First-principles data

We ran DFT-r2SCAN on MnPdAs [Pm] and found that its magnetic moment per atom is 0.0 Bohr magnetons per atom.
We ran r2SCAN+rVV10 shifted to the HSE06 gap on cubic K2TeCl6 [Fm-3m] and found that its photon energy at which the direct absorption coefficient reaches 10 μm⁻¹ is 3.50 eV, its optical absorption coefficient for vertical transitions at a wavelength of 589 nm is 0.00 per μm and its ideal solar cell efficiency for a 0.5 μm thick absorber with direct absorption only is 1.4 %.
We ran r2SCAN + spin-orbit coupling on alpha-MoTe$_2$ (remark: The undoped crystal's own electrons and holes change the coefficient by 10 μV/K or more up to 10¹⁹ per cm³ at 900 K, and the second set's often at heavier doping and lower temperature too. Those values, of which some even have their sign reversed, hang on the gap, and on giving electrons and holes the same relaxation time. r2SCAN usually makes a gap too narrow. HSE06 gives these bands a gap of 1.15 eV) and found that its intrinsic σ/τ along the a axis at 600 K is 0.0032 ×10¹⁸ per Ω m s, its intrinsic σ/τ along the a axis at 900 K is 0.10 ×10¹⁸ per Ω m s, its ratio of c-axis electrical conductivity to relaxation time at 600 K without doping is 0.0024 ×10¹⁸ per Ω m s and its ratio of c-axis electrical conductivity to relaxation time at 900 K without doping is 0.068 ×10¹⁸ per Ω m s.
We ran DFT-PBEsol on In4SnO8 [C2/m] (-0.8% uniaxial strain along [001]) (remark: doubtful) and found that its mean clamped-ion dielectric constant is 4.605 and its direction-averaged n(0) is 2.146.
When Ba$_6$Ga$_5$N [R$\bar{3}$c] is calculated with DFT-r2SCAN (remark: metallic, and in good metals electrons carry most of the heat), the ratio of bulk modulus to shear modulus is 1.72, the longitudinal elastic wave velocity (v$_l$) is 3.19 km s⁻¹, the transverse speed of sound is 1.83 km s⁻¹, the v$_m$ is 2.03 km s⁻¹, the θ$_{Debye}$ is 191 K and the minimum lattice contribution to the thermal conductivity is 0.38 W/m-K.
When Cu$_2$AlS$_3$ [Imm2] is calculated with DFT-r2SCAN (remark: metallic, and in good metals electrons carry most of the heat), the electronic thermal conductivity from the Wiedemann–Franz law at room temperature is 19 W/m-K, the ratio of bulk modulus to shear modulus is 2.82, the longitudinal elastic wave velocity (v$_l$) is 5.76 km s⁻¹, the transverse speed of sound is 2.82 km s⁻¹, the v$_m$ is 3.17 km s⁻¹, the θ$_{Debye}$ is 360 K and the minimum lattice contribution to the thermal conductivity is 0.92 W/m-K.
We ran DFT-PBEsol on TaNb$_3$N$_4$ [Pmm2] and found that its density of states N(E) averaged over approximately E$_F$ ± 0.4 eV is 0.208 states/eV per atom, its Hill shear modulus is 217.6 GPa, its VRH-averaged elastic modulus E is 540.1 GPa and its polycrystalline Poisson's ratio ν (Hill average) is 0.241.
When MnPd3Ag4 [Immm] (spins ferromagnetic) is calculated with DFT-PBEsol, the density of states N(E) averaged over approximately E$_F$ ± 0.4 eV is 0.344 states/eV per atom, the spin polarisation of the electronic states near the Fermi level is -18.08 % and the largest atomic spin magnetic moment is 3.942 μ_B.
When Cd$_5$Ga$_2$Se$_8$ [I$\bar{4}$m2] is calculated with r2SCAN+rVV10, the energy above the convex hull is 25 meV atom⁻¹, the energy of cohesion is 2.99 eV per atom and the density is 5.48 g cm⁻³.
When Sc$_2$SiTe$_5$ [C2/m] is calculated with r2SCAN+rVV10, the volume is 31 Å^3/atom.
We ran vdW-DF-cx on Sr2Pd2Ag [C2/m] and found that its density of states N(E) averaged over approximately E$_F$ ± 0.4 eV is 0.377 states/eV per atom.
When Cr$_4$HfSe$_8$ [P$\bar{3}$m1] is calculated with DFT-r2SCAN, the theoretical E$_g$ is 0.0 eV.
We ran DFT-r2SCAN on Ga(OH)$_2$Cl [Cc] and found that its enthalpy of formation is -1.4 eV per atom.
We ran DFT-r2SCAN on iridarsenite (IrAs$_2$) and found that its average phonon frequency of the Ir atoms is 158 cm^-1 and its average phonon frequency of the As atoms is 222 cm^-1.
When C$_4$H$_{11}$NO$_2$ [P2$_1$/c] is calculated with r2SCAN+rVV10, the zz component of the N electric-field-gradient tensor in its principal axis system is -7.71 ×10²¹ V/m², the quadrupole asymmetry parameter for nitrogen is 0.30, the N NQCC (absolute value) is 3.81 MHz and the N NQR frequency ν$_{NQR}$ (highest line) is 3.14 MHz.
When CaSbF5 [Pbcm] is calculated with DFT-r2SCAN, the electron DOS effective mass is 0.91 m_e, the effective density of states for electrons at room temperature is 2.2e+19 cm⁻³, the energy separation between the two lowest conduction bands is 0.25 eV, the hole mass is 6.3 m_e, the m$_h$* (DOS) is 8.6 m_e and the effective density of states in the valence band at room temperature is 6.4e+20 cm⁻³.
When GaMo3O6 [P-1] is calculated with DFT-r2SCAN, the theoretical direct band gap is 0.26 eV.
We ran r2SCAN+rVV10 with HSE06 band edges on a TaAs$_2$(10$\bar{1}$) [C2/m]/Ba$_2$ZrO$_4$(110) [I4/mmm] stack (remark: this method failed a lab check: a barrier's change between two metals on one substrate) and found that its barrier height Φ$_{Bn}$ is 1.57 eV and its barrier height Φ$_{Bp}$ is 3.04 eV.
We ran r2SCAN+U shifted to the HSE06 gap on K2Ni(SeO4)2·6H2O [P21/c] and found that its index of refraction at 589 nm approximately perpendicular to the bc-plane is 1.57, its refractive index for 589 nm light polarised parallel to the b-axis is 1.57 and its refractive index at 4° from [001] at a wavelength of 589 nm is 1.58.
When MnFeRhAl [P$\bar{4}$m2] is calculated with DFT-r2SCAN, the Drude plasma frequency is 2.81 eV, the Fermi velocity v$_F$ (rms) is 2.83 ×10⁵ m/s, the figure of merit ρ$_{0λ}$ is 24.0 ×10⁻¹⁶ Ω m², the ħω_p,min is 2.55 eV, the largest principal value of ω$_p$ is 2.94 eV and the resistivity–mean free path product along the best axis is 20.4 ×10⁻¹⁶ Ω m².
When diffusion of interstitial B in zircon-type HfSiO$_4$ (q = +3) is calculated with RPA+ on HSE06's orbitals (remark: this method missed its lab check), the migration energy along the [0 0 1] direction is 0.61 eV.
We ran r2SCAN + spin-orbit coupling on conduction electrons in LiLa$_2$HO$_3$ [Immm] and found that its thermopower S with 1e+18 carriers/cm³ at 900 K is -651 μV/K, its thermopower S with 1e+19 carriers/cm³ at 900 K is -453 μV/K, its thermopower S with 1e+20 carriers/cm³ at 900 K is -257 μV/K and its thermopower S with 1e+21 carriers/cm³ at 900 K is -79 μV/K.
When FrAm$_2$F$_8$ [C2/m] is calculated with DFT-r2SCAN, the Fermi-level DOS including spin-orbit effects is 0.93 per eV per atom.
When Mg$_2$Ni$_3$Ge [R$\bar{3}$m] is calculated with DFT-r2SCAN, the 11 component of the elastic stiffness tensor in Voigt notation is 230 GPa, the 12 component of the elastic stiffness tensor in Voigt notation is 68.5 GPa, the 13 component of the elastic stiffness tensor in Voigt notation is 80.7 GPa, the 33 component of the elastic stiffness tensor in Voigt notation is 272 GPa, the 44 component of the elastic stiffness tensor in Voigt notation is 65.2 GPa and the 14 component of the elastic stiffness tensor in Voigt notation is 13.3 GPa.
We ran DFT-HSE06 on Ni-site Co (Co$_{\mathrm{Ni}}$) in Y$_2$NiN$_2$ [I4/mmm] (substitution level 1/5) (remark: doubtful: it includes the strain energy of another functional's geometry) and found that its substitution energy is 0.1 eV.
We ran r2SCAN+rVV10 on NbPtTe$_5$ [Cmcm] and found that its wavelength of the reflectance dip is 460 nm and its minimum reflectance of the dip is 42 %.
We ran r2SCAN+rVV10 on HgP2 [P63/mmc] (remark: without LO-TO splitting) and found that its highest-frequency Γ mode without LO–TO splitting is 538 cm^-1.
When beta-SrCN2 [R-3m] is calculated with the RPA on formation and cohesion (on r2SCAN's orbitals), the cohesive energy in the random-phase approximation is 5.42 eV per atom and the RPA energy of formation ΔE$_f$ is -0.88 eV per atom. In experiments on SrCN2 (phase not stated), the formation enthalpy is -72.5 kcal/mol (298 K).
We ran DFT-r2SCAN on ZnBeS$_2$ [P3m1] and found that its 1D u$_{rms}$(Zn) at 298 K is 0.094 Å, its 1D u$_{rms}$(Be) at 298 K is 0.094 Å and its 1D u$_{rms}$(S) at 298 K is 0.081 Å.
When beta-LiVO(AsO$_4$) is calculated with DFT-HSE06, the magnitude of the largest V magnetic moment within atomic spheres is 0.72 μ_B.
We ran DFT-r2SCAN on AgZnIrF6 [P-31c] and found that its theoretical E$_g$^dir (with SOC) is 1.73 eV.
When Pt$_3$In$_4$ [Cmmm] is calculated with DFT-HSE06, the theoretical E$_g$ is 0.0 eV.